Computed values

- Ca3Al3SbSi2O14 in P321, neutral Al vacancy, Al-rich: r2SCAN defect formation energy (no ionic relaxation) 14.10 eV, change in net magnetisation 1 μB
- Ag<sub>3</sub>In<sub>2</sub>(PO<sub>4</sub>)<sub>3</sub> in C2/c, no. 15, V<sub>In</sub><sup>0</sup>, under indium-rich conditions: r2SCAN defect formation energy (no ionic relaxation) 8.49 eV
- K<sub>2</sub>NaAlP<sub>2</sub> in Ibam, no. 72, V<sub>Na</sub><sup>0</sup>, under sodium-rich conditions: r2SCAN+rVV10 defect formation energy (no ionic relaxation) 1.95 eV
- Ruddlesden-Popper Ba<sub>2</sub>ZrO<sub>4</sub> in I4/mmm, no. 139, V<sub>Ba</sub><sup>0</sup>, under barium-rich conditions: r2SCAN defect formation energy (no ionic relaxation) 9.97 eV
- tetragonal SrTiO<sub>3</sub> in I4/mcm, no. 140, V<sub>O</sub><sup>0</sup>, lattice site 4a (0 0 0.25), μ_O at the O-rich limit: r2SCAN defect formation energy (no ionic relaxation) 6.52 eV, change in net magnetisation 0.0 μB
- tennantite (Cu<sub>12</sub>As<sub>4</sub>S<sub>13</sub>), V<sub>As</sub><sup>0</sup>, under arsenic-rich conditions: r2SCAN defect formation energy (no ionic relaxation) 2.41 eV
- Ag<sub>2</sub>Ta<sub>4</sub>O<sub>11</sub> in R-3c, no. 167, V<sub>Ta</sub><sup>0</sup>, Wyck. 6b, frac. coords. 0 0 0, Ta-rich environment: r2SCAN defect formation energy (no ionic relaxation) 19.50 eV
- Ca<sub>3</sub>Si<sub>9</sub>B<sub>36</sub>C in R3m, no. 160, V<sub>Ca</sub><sup>0</sup>, under calcium-rich conditions: r2SCAN defect formation energy (no ionic relaxation) 4.32 eV, change in net magnetisation 0.0 μB
- Pd<sub>4</sub>S in P-42<sub>1</sub>c, no. 114, V<sub>S</sub><sup>0</sup>, under sulfur-rich conditions: r2SCAN defect formation energy (no ionic relaxation) 2.85 eV, change in net magnetisation 0.0 μB
- TiNiAs in Pnma, no. 62, V<sub>Ti</sub><sup>0</sup>, under titanium-rich conditions: r2SCAN defect formation energy (no ionic relaxation) 1.74 eV, change in net magnetisation 0.0 μB
- LiVS<sub>2</sub> in P-3m1, no. 164, Vac<sub>V</sub><sup>0</sup>, under vanadium-rich conditions: r2SCAN defect formation energy (no ionic relaxation) 4.89 eV
- LiPmSmZn in P4mm, no. 99, V<sub>Zn</sub><sup>0</sup>, under zinc-rich conditions: r2SCAN defect formation energy (no ionic relaxation) 1.79 eV, ΔM<sub>tot</sub> (excluding 4f moments) 0.2 μB
- Sc<sub>5</sub>Ge<sub>4</sub> in Pnma, no. 62, V<sub>Ge</sub><sup>0</sup>, Wyckoff 8d, x = 0.22, y = 0.04, z = 0.03, germanium-rich growth: r2SCAN defect formation energy (no ionic relaxation) 2.55 eV, change in net magnetisation 0.0 μB
- K<sub>2</sub>Ru(SO<sub>4</sub>)<sub>2</sub>·6H<sub>2</sub>O in P2<sub>1</sub>/c, no. 14, V<sub>K</sub><sup>0</sup>, under potassium-rich conditions: r2SCAN defect formation energy (no ionic relaxation) 2.97 eV
- Sc<sub>2</sub>GaN in R-3m, no. 166, V<sub>N</sub><sup>0</sup>, under nitrogen-rich conditions: r2SCAN defect formation energy (no ionic relaxation) 5.13 eV, change in net magnetisation 0.0 μB
- SrCuSeF in P4/nmm, no. 129, V<sub>F</sub><sup>0</sup>, under fluorine-rich conditions: r2SCAN defect formation energy (no ionic relaxation) 6.80 eV, change in net magnetisation 1 μB
- BaSb3 in C2/m, neutral Sb vacancy, site 8j at 0.14 0.22 0.8, Sb-rich: r2SCAN+rVV10 defect formation energy (no ionic relaxation) 1.32 eV
- Ag<sub>2</sub>Mo<sub>2</sub>O<sub>7</sub> in P-1, no. 2, V<sub>O</sub><sup>0</sup>, Wyckoff 2i, x = 0.37, y = 0.99, z = 0.22, oxygen-rich growth: r2SCAN defect formation energy (no ionic relaxation) 5.26 eV, change in net magnetisation 0.0 μB
- tetragonal spinel CuRh<sub>2</sub>O<sub>4</sub>, V<sub>Rh</sub><sup>0</sup>, under rhodium-rich conditions: r2SCAN defect formation energy (no ionic relaxation) 3.33 eV, change in net magnetisation -0.4 μB
- NbRuB in Pmma, no. 51, V<sub>Nb</sub><sup>0</sup>, Wyckoff 4i, x = 0.04, y = 0, z = 0.78, niobium-rich growth: r2SCAN defect formation energy (no ionic relaxation) 3.44 eV, change in net magnetisation 0.0 μB
- antifluorite Mg<sub>2</sub>C, V<sub>C</sub><sup>0</sup>, under carbon-rich conditions: r2SCAN defect formation energy (no ionic relaxation) 2.80 eV
- Ba<sub>2</sub>Si<sub>3</sub>O<sub>8</sub> in P2<sub>1</sub>, no. 4, V<sub>Ba</sub><sup>0</sup>, lattice site 2a (0.08 0.95 0.61), μ_Ba at the Ba-rich limit: r2SCAN defect formation energy (no ionic relaxation) 11.70 eV, change in net magnetisation 2 μB
- Ta<sub>2</sub>S in Pbcm, no. 57, V<sub>S</sub><sup>0</sup>, 8e site (0.41, 0.73, 0.6), under S-rich conditions: r2SCAN defect formation energy (no ionic relaxation) 3.48 eV, change in net magnetisation 0.0 μB
- L21 Cu<sub>2</sub>ZrAl, V<sub>Zr</sub><sup>0</sup>, under zirconium-rich conditions: r2SCAN defect formation energy (no ionic relaxation) 2.51 eV, change in net magnetisation 0.0 μB
- Mg<sub>3</sub>MnTe<sub>4</sub> in P-4m2, no. 115, V<sub>Te</sub><sup>0</sup>, at (0, 0.5, 0.13), Wyckoff 2g, in the Te-rich regime: r2SCAN+rVV10 defect formation energy (no ionic relaxation) 4.47 eV, change in net magnetisation 0.0 μB
- SrAl<sub>4</sub> in I4/mmm, no. 139, V<sub>Sr</sub><sup>0</sup>, under strontium-rich conditions: r2SCAN defect formation energy (no ionic relaxation) 2.86 eV
- Ca3Ga4O9 in Cmm2, neutral Ga vacancy, site 8f at 0.11 0.09 0.51, Ga-rich: r2SCAN defect formation energy (no ionic relaxation) 9.79 eV, change in net magnetisation 1 μB
- Ni3Sn-type MoRh<sub>3</sub>, V<sub>Mo</sub><sup>0</sup>, under molybdenum-rich conditions: r2SCAN defect formation energy (no ionic relaxation) 2.44 eV, change in net magnetisation 0.0 μB
- zinc-blende AlAs in F-43m, neutral As vacancy, As-rich: r2SCAN defect formation energy (no ionic relaxation) 5.03 eV, change in net magnetisation 1 μB
- Pt7Cu in Fm-3m, neutral Cu vacancy, Cu-rich: r2SCAN defect formation energy (no ionic relaxation) 0.98 eV, change in net magnetisation 0.0 μB
- TiGe2 in P6222, neutral Ti vacancy, Ti-rich: r2SCAN defect formation energy (no ionic relaxation) 3.44 eV, change in net magnetisation 0.0 μB
- NiPS<sub>3</sub> in C2/m, no. 12, V<sub>Ni</sub><sup>0</sup>, under nickel-rich conditions: r2SCAN+rVV10 defect formation energy (no ionic relaxation) 2.96 eV, change in net magnetisation 0.0 μB